Computed values

At the Boltzmann equation in r2SCAN level, double perovskite Sr₂ScSbO₆ in P2₁/c, monoclinic (temperature: 100) shows a Tr(κ_L)/3 at 100 K from DFT (r2SCAN) and the Boltzmann transport equation of 11.27 W/mK, a smallest eigenvalue of the κ_L tensor at 100 K (r2SCAN-BTE) of 10.17 W/mK, a ratio of maximum to minimum directional lattice thermal conductivity at 100 K from the Boltzmann transport equation with the r2SCAN functional of 1.25, a mean relative phonon linewidth at 100 K (BTE, r2SCAN) of 0.60 % and a r2SCAN BTE coherent share of κ_lat at 100 K of 1.30 %.